Within r²SCAN, the Mössbauer signal from 193Ir nuclei in Nb2NiIr5 in Amm2 is found to have an average Mössbauer isomer shift (IS) referenced to iridium metal of 0.75 mm/s.
Within r²SCAN, the Mössbauer signal from 193Ir nuclei in Mn2RhIr9 in P4/mmm is found to have an average Mössbauer isomer shift (IS) referenced to iridium metal of 0.37 mm/s.
Within r²SCAN, the Mössbauer signal from 193Ir nuclei in ScNbIr2Bi2 in Pmn21 is found to have an average Mössbauer isomer shift (IS) referenced to iridium metal of 0.32 mm/s.